First-principles data

Ge₂Sb in #166, spin-unpolarized by optB86b-vdW → heat of formation 0.08 eV per atom
Y5MgIn3 in P63/mcm by DFT (r2SCAN) → heat of formation -0.51 eV per atom
Sc₂AlC MAX phase by DFT (PBEsol) → heat of formation -0.47 eV per atom
TaRh in P21/m by PET-OMat-S (machine-learned potential) → heat of formation -0.47 eV per atom